With r2SCAN, we obtain for HfTiMn2 (P4/mmm) a volume of the conventional unit cell of 65.20 Å³ and a number of formula units Z of 1.
Calculations on Bi2Sb2Se3Te3 (Pm) with SevenNet-0 (machine-learned potential) yield a volume of the conventional unit cell of 328.8 Å³, a number of atoms in the cell of 10 and a volume per atom of 32.88 Å³.
Calculations on Co3FeO4 (Pm-3m) with r2SCAN yield a volume of the conventional unit cell of 76.08 Å³, a number of atoms in the cell of 8 and a volume per atom of 9.510 Å³.
With PET-OMAD-S (machine-learned potential), we obtain for calcium magnesium nitride (P-3m1) a volume of the conventional unit cell of 65.21 Å³, a number of atoms in the cell of 5 and a volume per atom of 13.04 Å³.